Simulation summary

| Crystal | Space group | Theory | Remark | Result | observed |
|---|---|---|---|---|---|
| AlGa4AgSe8 | P-42m | r²SCAN+SOC | - | V/N 25.0 Å³ per atom | - |
| 3R-MoS2 | R3m | GFN1-xTB (tight binding) | doubtful: it relaxed to a cell whose proportions differ from the given one's by over 8% | electron band mass 0.80 m_e | MoS2 (P63/mmc): electron mass 0.85 m_e (approximate, electron-doped surface layer, density of order 1e13 cm-2, ARPES) |
| ordered Sr0.75Ca0.25Au | Im-3m | r2SCAN meta-GGA | - | V/N 26.6 Å³ per atom | - |
| In4CdCu(100) | P4/mcc | r2SCAN meta-GGA | on (100), next to In | DFT-r2SCAN reaction barrier for CO2 dissociation from the adsorbed molecular precursor 1.62 eV; r2SCAN E_act for surface dissociation of CO2 (gas-phase initial state) 1.533 eV; transition-state energy E_TS for dissociative adsorption of CO2 (r²SCAN) 1.53 eV | - |
| AcOI | P4/nmm | r²SCAN+rVV10 | - | hull distance 0.0 meV atom⁻¹; cohesive energy per atom 5.82 eV per atom; calculated density 7.36 g/cm^3; formation energy E_f calculated with spin–orbit coupling (SOC) -3.094 eV per atom | - |
| MnCaLiCl5 | C2/c | r²SCAN+SOC | - | anisotropy constant K 0.025 MJ/m³; magnetocrystalline anisotropy energy 0.035 meV per magnetic atom | - |
| Sc2Te | P-3m1 | rev-vdW-DF2 | - | E_form -0.60 eV per atom | - |
| RhMo3 | Pm-3n | DFT-LDA | - | electronic DOS in a window of about ±0.4 eV centered on the Fermi energy 1.181 states/eV per atom | - |